r2SCAN+U gives Mg2TaMoO6 (space group P21/m, no. 11) an electrons per atom (filled shells, Ta 5d) of 2.4, a band centre from the valence band top (filled shells, Ta 5d) of -5.56 eV, an electrons per atom (filled shells, Mo 4d) of 4.1, a band centre from the valence band top (filled shells, Mo 4d) of -2.68 eV, an electrons per atom (filled shells, O 2p) of 5.1 and a band centre from the valence band top (filled shells, O 2p) of -4.01 eV.
DFT (PBEsol) gives TiNb2WP4 (space group Pmm2, no. 25) an elastic Debye temperature of 532.7 K.
DFT (r2SCAN) gives Sr2Ni4GaGe3 (space group P-4m2) a shear modulus of 40.4 GPa, a Young's modulus of 106 GPa, a Poisson ratio of 0.31, a density of 6.70 g/cm³, a hydrostatic bulk modulus of 93.5 GPa and a universal anisotropy index of 0.77.
DFT (PBEsol) gives Pb2BiTaO6 (space group C2/m, no. 12) a transverse speed of sound in a polycrystal of 1.806 km/s and an elastic Debye temperature of 246.9 K.
PBEsol+DMFT gives a Ga substitutional on Co (Ga_{Co}) in Mn7Co (space group Fm-3m, no. 225) (1 out of 4) a largest lasting moment of a d shell in the paramagnet of 0.876 μB and a largest instantaneous moment of a d shell of 2.199 μB.
HSE06 with spin–orbit coupling predicts that holes in Bi2WO4(TeO3)2 (space group C2/c) has a Seebeck coefficient at 300 K (doping 1e+18 per cm³) of 577 μV/K, a Seebeck coefficient at 300 K (doping 1e+19 per cm³) of 381 μV/K, a Seebeck coefficient at 300 K (doping 1e+20 per cm³) of 201 μV/K and a Seebeck coefficient at 300 K (doping 1e+21 per cm³) of 72 μV/K.
DFT (r2SCAN) gives ScMn2Ge2 (space group I4/mmm, no. 139) a states at the Fermi level per eV per atom of its element (Sc 3d) of 0.73, a states at the Fermi level per eV per atom of its element (Mn 3d) of 0.97, a states at the Fermi level per eV per atom of its element (Ge 4s) of 0.020 and a states at the Fermi level per eV per atom of its element (Ge 4p) of 0.18.
DFT (r2SCAN) predicts that TaVB2 (space group Amm2) has a permittivity at 633 nm (ε1) of -0.80 and a permittivity at 633 nm (ε2) of 20.
DFT (r2SCAN) gives TaZn3 (space group Pm-3m, no. 221) a volume of 14.7 Å³/atom.
DFT (r2SCAN) predicts that WMnPd14 (space group P4/mmm, no. 123) has a states at Fermi level with spin-orbit coupling of 0.87 per eV per atom.
r2SCAN+rVV10 predicts that MgBi2 (space group P4/nmm, no. 129) has a volume of 30.6 Å³/atom.
r2SCAN+rVV10 predicts that La(111) bonded to C-terminated Ti3AlC(001) (antiperovskite type) has a work of separation of 2.39 J/m², a work of adhesion (at most twice the metal's surface energy) of 1.70 J/m², a contact angle of 0 degrees and a spacing of 2.31 Å.
hybrid DFT (HSE06) predicts that Al on Mg's site in Mg2ZnSeS2 (space group Cmc21) (remark: further charges may be stable) has a transition level above valence band (+1/0) of 3.75 eV and a transition level below conduction band (+1/0) of 0.06 eV.
DFT (r2SCAN) gives CaB3O5(OH) (space group Pna21, no. 33) a net moment of 0.00 μB/atom.
revPBE gives γ'-MoC a bulk modulus of 326 GPa.
r2SCAN+U predicts that MgCo2(PO4)2 (space group C2/c) has an energy above hull of 50 meV/atom and a density of 3.77 g/cm³.